Computed values

r²SCAN+rVV10 gives monoclinic LaEuI$_4$ [#15] an effective electron mass in the c direction of 0.39 m0, a m$_e$*[010] of 7.7 m0 and an effective mass of electrons normal to the (100) plane of 8.1 m0.
r2SCAN predicts that Gd3O4Br [Cmcm] has an electron effective mass along the a axis of 0.56 m0, an effective electron mass in the c direction of 0.85 m0 and a m$_e$*[010] of 1.0 m0.
r²SCAN+U gives Sr2CoWO6 [C2/m, No. 12] a m$_e$*[010] of 0.98 m0 and an electron effective mass along the a axis of 1.9 m0.
r²SCAN+rVV10 gives tetragonal La$_5$As$_4$N [#79] an effective mass of conduction electrons within the a–b plane of 0.15 m0 and an effective electron mass in the c direction of 1.9 m0.
r2SCAN gives YAg2BiS4 [P2/m] a m$_e$*[010] of 0.17 m0, an electron effective mass at 7° from [10$\bar{1}$] of 0.33 m0 and an electron effective mass at 4° from [101] of 0.44 m0.
r²SCAN+rVV10 gives C10H18O6 [P21/c] an effective mass of electrons at an angle of 9° to the crystallographic c axis of 0.82 m0, a m$_e$*[010] of 0.96 m0 and a m$_e$* (9° from a*) of 1.6 m0.
r2SCAN gives tetragonal Sr$_2$ZnRhO$_6$ [#87] an effective mass of conduction electrons within the a–b plane of 1.1 m0 and an effective electron mass in the c direction of 20 m0.
r2SCAN gives orthorhombic SrB$_4$Se$_7$ [#31] an electron effective mass along the a axis of 0.37 m0, an effective electron mass in the c direction of 0.72 m0 and a m$_e$*[010] of 1.6 m0.